First-principles data

Formula, Symmetry, Case, Theory, Remark, E_f [eV per atom], lab value
Ta₂NiAl₃, P6₃/mmc, -, DFT (PBEsol), -, -0.47, -
SrBiRuO₆, P3̄1c, -, r2SCAN meta-GGA, -, -1.57, -
ZrB₈, Cm, -, r2SCAN meta-GGA, -, -0.26, -
ScInS2, R-3m, -, HSE06 hybrid DFT, -, -1.44, -
CsEuZnS3, Cmcm, -, r2SCAN+rVV10, -, -1.58, -
L10 TiGa, -, -, r2SCAN meta-GGA, -, -0.53, -
hexagonal rubidium trifluorozincate, -, -, r2SCAN meta-GGA, -, -2.81, -
almandine (Fe₃Al₂Si₃O₁₂), -, -, rev-vdW-DF2, -, -2.37, "formation enthalpy = -5263.6 kJ/mol (almandine, 298.15 K)"
ordered Al₂Te₁.₅Se₁.₅, Cm, -, r2SCAN meta-GGA, -, -0.79, -
V₃Cr₂Fe, P4/mmm, -, r2SCAN meta-GGA, -, -0.06, -
HfCu, Cm, -, r2SCAN meta-GGA, -, -0.14, -
InAlGa₂As₄, Amm2, -, DFT-LDA, -, -0.31, -
Y2MgAs2Te, P4/nmm, -, r2SCAN+rVV10, -, -1.53, -
In₆Ga, Pbcm, -, r2SCAN meta-GGA, -, 0.04, -
Ra₃Ta₂VO₉, P3̄m1, -, r2SCAN+U, -, -3.20, -
Pd₃Pt₂Al, Cmmm, -, r2SCAN meta-GGA, -, -0.48, -
Ba₂Cd₂Cu₄ZnHg, C222, -, HSE06 hybrid DFT, -, -0.12, -
W2Cu3Zn, P4/mmm, -, DFT (PBEsol), -, 0.19, -
K₂Ta₅N₈, P2/m, -, r2SCAN meta-GGA, -, -1.09, -
MnTa₂S₅, Cmcm, -, r2SCAN+rVV10, -, -1.06, -
Zr₄MnNiP₂, Pm, -, r2SCAN meta-GGA, -, -0.95, -
Cd4Se3Te, R3m, -, optB88-vdW, -, -0.53, -
Tl₂CrCl₅, P4/mmm, -, r2SCAN+U+rVV10, -, -1.27, -
LaAl, Pm3̄m, -, r2SCAN meta-GGA, -, -0.38, -
ordered Ge₀.₂₅Sn₀.₅Si₀.₂₅, Cm, -, r2SCAN meta-GGA, -, 0.20, -
Pd5Pt4Al4, I4/m, -, r2SCAN meta-GGA, -, -0.79, -
Ti₃Co₄Ge₂Si₂, Immm, -, r2SCAN meta-GGA, -, -0.60, -
Cs₂CdGeS₄, I4̄, -, DFT-LDA, -, -0.96, -
AuIn, Cmcm, -, r2SCAN meta-GGA, -, -0.27, AuIn (phase not stated): formation enthalpy = -10.8 kcal/mol (298.15 K)
Remeika phase Tb₃Co₄Sn₁₃, -, -, r2SCAN meta-GGA, -, -0.26, -
Li2MnSi2O6, Fdd2, -, r2SCAN+U, -, -2.75, -
Mg₂Cd₄AlGa, C2/m, "SL with (m, n) = (2, 2)", SG4, doubtful: it includes the strain energy of another functional's geometry, -0.01, -